First-principles data

Formula  Space group  Case  Theory  Remark  Result
Fe5Ga  #65  one iron and one gallium atom with their lattice sites swapped, charge: 0  r2SCAN  -  close anti-site pair energy -0.06 eV
ZrI2  #31  electrons as charge carriers  r²SCAN with spin–orbit coupling  The undoped crystal's own electrons and holes change the coefficient by 10 μV/K or more up to 10¹⁸ per cm³ at 300 K, up to 10²⁰ at 600 K and up to 10²⁰ at 900 K, and the second set's often at heavier doping and lower temperature too. Those values hang on the gap, and on giving electrons and holes the same relaxation time. r2SCAN usually makes a gap too narrow. HSE06 gives these bands a gap of 0.65 eV  S (600 K, doping 1e+18 cm⁻³) -35 μV/K; S (600 K, doping 1e+19 cm⁻³) -136 μV/K; S (600 K, doping 1e+20 cm⁻³) -300 μV/K; S (600 K, doping 1e+21 cm⁻³) -130 μV/K
MnGa2TeSe3  #1  -  r²SCAN+rVV10  -  upper limit of the phonon spectrum 263 1/cm; highest zone-center longitudinal optical phonon frequency 263 1/cm; mean phonon frequency 151 1/cm; Debye temperature from the mean lattice vibrational frequency 289 K; largest gap in the phonon spectrum 9 1/cm; zero-point vibrational energy (ZPVE) 28.0 meV per atom
3C-SiC (100)–Ni2Ge interface  -  -  r²SCAN with HSE06 band edges  this method failed its lab check  φ_Bn 0.70 eV; φ_Bp 1.53 eV
Rb2Au3Tl  #51  -  r2SCAN  -  real part of the dielectric constant at a wavelength of 633 nm -2.9; imaginary part of the dielectric constant at a wavelength of 633 nm 21
Au2O3  Fdd2  at 600 K  r2SCAN  -  median MFP of heat-carrying phonons 57 nm; median group speed of heat-conducting phonon modes 2.1 km/s; median phonon lifetime (heat-carrying modes) 25 ps
SrCa4Al5Sn  #187  -  r2SCAN  -  ⟨q_Bader⟩(Sr) 1.22 e; ⟨q_Bader⟩(Ca) 1.29 e; ⟨q_Bader⟩(Al) -0.82 e; ⟨q_Bader⟩(Sn) -2.31 e
LaIrGa  #194  -  r2SCAN  -  Ga quadrupolar coupling magnitude 66.3 MHz; highest Ga NQR frequency 33.1 MHz
Cs7Cd3Br13  #140  -  r²SCAN+rVV10 and r²SCAN  -  wavenumber of the most intense infrared band 73 1/cm; absolute infrared intensity of the most intense band 191 km/mol; ΣI_IR 1350 km/mol; maximum polar-mode LO frequency ω_LO 215 1/cm
LiGaTe2  #140  -  PET-MAD-S 1.6 (machine-learned potential)  -  cell volume per atom 26.9 Å³/atom
RbCd2InBr6  #15  -  r²SCAN+rVV10  -  ⟨q_Bader⟩(Rb) 0.86 e; ⟨q_Bader⟩(Cd) 1.06 e; ⟨q_Bader⟩(In) 0.74 e; ⟨q_Bader⟩(Br) -0.62 e
KBe4As3  #123  -  PBEsol  -  lowest zone-center optical phonon frequency (negative if imaginary) 74.28 1/cm
HfZrO4  #115  zirconium interstitial (Zr_i)  r²SCAN with HSE06 band edges  further charges may be stable  number of unpaired spins in charge state +4 0.00; number of unpaired spins in charge state +3 1; number of unpaired spins in charge state +2 0.00; number of unpaired spins in charge state +1 1; number of unpaired spins in charge state 0 0.00
LiLaBiH  #129  -  r2SCAN  -  electron effective mass m_n* (density of states) 1.2 mₑ; conduction-band effective DOS at 300 K 3.3e+19 cm⁻³; energy offset of the second conduction band from the first 0.31 eV; effective mass of holes 0.29 mₑ; DOS effective mass m*_DOS (holes) 0.34 mₑ; effective density of states for holes at T = 300 K 5e+18 cm⁻³
Hg5S4Se  I4/mmm  -  PET-OMAD-S (machine-learned potential)  -  cell volume per atom 20.8 Å³/atom
K2HgSnSe4  #121  at T = 300 K  r²SCAN+rVV10  -  median MFP of heat-carrying phonons 10 nm; median group speed of heat-conducting phonon modes 1.5 km/s; median phonon lifetime (heat-carrying modes) 5.8 ps
Pd8Pt2Bi  #12  -  r2SCAN  -  C_abs/V of a small sphere in water (400–700 nm) 16 μm²/μm³; C_abs/V of a small sphere in water (700–1350 nm) 3.1 μm²/μm³
Ca2MnInO5  #4  at T = 300 K  r²SCAN+U  -  median group velocity of heat-carrying phonons along the direction of lowest thermal conductivity 1.9 km/s; median lifetime of heat-carrying phonons along the direction of lowest thermal conductivity 3.9 ps
SrAuAs  #187  biaxially strained by -2.4% in the (0001) plane  HSE03+SOC  -  cell volume per atom 24.2 Å³/atom
AlF3 (100) surface  #221  terminated by a half-occupied layer of F over AlF2  r2SCAN  -  outward displacement of the outermost F atoms relative to the slab centre 0.05 Å
glassy (Ga0.74Al0.26)2O3  -  -  r²SCAN+rVV10  a learned potential made the glass; this method failed its lab check; its conductivities tend to be low  thermal conductivity at 600 K from Allen-Feldman theory 1.12 W/m·K
hexagonal BeO (11-20)/cubic Bi4Si3O12 (100) junction  -  -  r²SCAN+rVV10 with HSE06 band edges  -  valence-band edge of BeO above that of Bi4Si3O12 -0.71 eV
C6H5N5  #9  -  r²SCAN+rVV10  -  inverse volume compressibility 16.6 GPa
C5H8N6OS2  P-1  -  r²SCAN+rVV10 shifted to the HSE06 gap  -  index of refraction at 49° to the a-axis for a wavelength of 589 nm 1.66; refractive index at 589 nm in a direction 32° from the b axis 1.86; index of refraction at 589 nm for light polarized 23° from the c-axis 2.20